Simulation summary

V3Se4 in C2/m
functional: DFT (PBEsol)
remark: not the ground state
shortest interatomic contact: 2.410 Å

Nb12RuIn3 in Pmmm, No. 47
functional: r2SCAN meta-GGA
σ_abs/V for a small spherical nanoparticle in water at λ = 400–700 nm: 12 μm²/μm³
σ_abs/V for a small spherical nanoparticle in water at λ = 700–1350 nm: 3.4 μm²/μm³

copper(I) sulfate (Cu2SO4) in Fddd, No. 70, (001) face, on: cation
functional: r2SCAN meta-GGA
adsorption energy E_ads of CO on a surface metal or metalloid cation: -0.68 eV
adsorption energy E_ads of H2O on a surface metal or metalloid cation: -0.40 eV
cation-site adsorption energy of CO relative to that of H2O: -0.27 eV

Na3BaCa2P2Sb in Amm2, No. 38
functional: AM05
mean atomic volume: 26 Å^3/atom

NaLi2IrH6 in P-3m1, No. 164
functional: DFT (PBEsol)
formation energy per atom: -0.5 eV/atom

kröhnkite-type Na2Mn(SO4)2·2H2O
functional: r²SCAN+U
energy above hull (E_hull): 0.0 meV atom⁻¹
volumetric mass density: 2.77 g cm⁻³
experiment: density = 2.752 g/cm³ (X-ray density)

BaAu3In4 in P4/mmm, No. 123
functional: r2SCAN meta-GGA
bulk modulus B0: 65 GPa

LiCoAsO4 in Pnma
functional: r²SCAN+U
largest atomic magnetic moment: 2.61 μB
magnetisation μ0M: 0.00 T
energy advantage of parallel spin alignment over the best alternative arrangement: -13 meV per magnetic atom

AgNiIrF6 in P-31c, at 600 K
functional: r²SCAN+U
ω at 50% κph accumulation (100 nm grains): 48 cm^-1
ω at 90% κph accumulation (100 nm grains): 151 cm^-1

NaDyCu6O8 in Pm-3
functional: r²SCAN+U
bulk modulus B0: 164 GPa

zinc thioaluminate (ZnAl2S4) in I-4, No. 82
functional: r2SCAN meta-GGA
root-mean-square displacement of zinc along the c axis at 298 K: 0.110 Å
square root of the mean-square displacement (MSD) of Zn along an axis normal to c at 298 K: 0.103 Å
root-mean-square displacement of aluminum along the c axis at 298 K: 0.090 Å
square root of the mean-square displacement (MSD) of Al along an axis normal to c at 298 K: 0.093 Å
root-mean-square displacement of sulfur along the c axis at 298 K: 0.095 Å
square root of the mean-square displacement (MSD) of S along an axis normal to c at 298 K: 0.095 Å

LaLuAl2O6 in P4/mmm, No. 123
functional: DFT (PBEsol)
mean atomic volume: 10 Å^3/atom

gallium monoxide (GaO) in P41212, No. 92, valence-band holes
functional: HSE06 with spin–orbit coupling
remark: The holes are so heavy that they may hop rather than move in bands, which the calculation assumes
Seebeck coefficient (1e+18 cm⁻³ doping, 900 K): 868 uV/K
Seebeck coefficient (1e+19 cm⁻³ doping, 900 K): 670 uV/K
Seebeck coefficient (1e+20 cm⁻³ doping, 900 K): 471 uV/K
Seebeck coefficient (1e+21 cm⁻³ doping, 900 K): 269 uV/K

Sr2YPt4Sn3 in P-4m2, No. 115
functional: r2SCAN meta-GGA
dip position in the reflection spectrum: 660 nm
dip reflectivity R_dip: 47 %

Ba6AsSe2Cl3 in C2/m, No. 12
functional: r²SCAN+rVV10
plasma frequency ωp: 3.24 eV
vF,rms: 6.41 ×10⁵ m/s
product of resistivity and mean free path: 30.4 ×10⁻¹⁶ Ω m²
ωp,min: 3.22 eV
max. plasma freq.: 3.26 eV
resistivity–mean free path product along the best axis: 30.4 ×10⁻¹⁶ Ω m²

BaSrMn2O5 in P4/mmm, No. 123, for T = 300 K
functional: r²SCAN+U
phonon frequency below which 50% of the heat is carried: 69 cm^-1
phonon frequency below which 90% of the heat is carried: 264 cm^-1

YMgPdAu in F-43m, No. 216
functional: r2SCAN meta-GGA
partial DOS of Y 4d states at EF per eV and Y atom: 1.03
partial DOS of Pd 4d states at EF per eV and Pd atom: 0.17
partial DOS of Au 5d states at EF per eV and Au atom: 0.071

Cs3RbAs4H4 in P1, No. 1
functional: HSE06 hybrid DFT
calculated energy band gap: 1.1 eV

TiNiIrZn in I-4m2, No. 119
functional: r2SCAN meta-GGA
EPC constant λ: 0.22
Σλ_ν/λ for the three lowest phonon branches (ν = 1–3): 43 %
Tc: 0.00 K
anisotropic Tc: 0.00 K
renormalized Sommerfeld coefficient γ0(1 + λep): 3.8 mJ/(K² mol of formula units)
density of states at the Fermi level for both spins: 0.33 per eV per atom

Ge2N2O in Cmc21, No. 36, uniaxial [010] strain of +1%
functional: BLYP
strain energy Es: 0.578 meV atom⁻¹
longitudinal stress in uniaxial tension (+) or compression (−): 1.233 GPa

LiTlCd2Te4 in I-42m, No. 121
functional: r²SCAN+rVV10
mean atomic volume: 34 Å^3/atom

Ba2Sn in Pnma, No. 62, electron transport
functional: r²SCAN with spin–orbit coupling
remark: The undoped crystal's own electrons and holes change the coefficient by 10 μV/K or more up to 10¹⁹ per cm³ at 600 K and up to 10¹⁹ at 900 K, and the second set's often at heavier doping and lower temperature too. Those values hang on the gap, and on giving electrons and holes the same relaxation time. r2SCAN usually makes a gap too narrow. HSE06 gives these bands a gap of 0.38 eV
Seebeck coefficient (1e+18 cm⁻³ doping, 900 K): -83 uV/K
Seebeck coefficient (1e+19 cm⁻³ doping, 900 K): -143 uV/K
Seebeck coefficient (1e+20 cm⁻³ doping, 900 K): -167 uV/K
Seebeck coefficient (1e+21 cm⁻³ doping, 900 K): -88 uV/K

SrIn2P2(0001) deposited on Rb2PtC2(11-20)
functional: r²SCAN+rVV10
work of interfacial separation: 1.05 J/m^2
d_min (film–substrate): 2.44 Å
interface dipole potential: 2.38 eV

Fe4CoPd2Ni in P4mm, No. 99
functional: PET-OMat-S (machine-learned potential)
polycrystalline shear modulus in the Voigt-Reuss-Hill approximation: 67.03 GPa
isotropic Young's modulus in the Voigt–Reuss–Hill (VRH) scheme: 174.0 GPa
C11: 230.0 GPa
C12: 58.58 GPa
C13: 128.6 GPa
C33: 211.9 GPa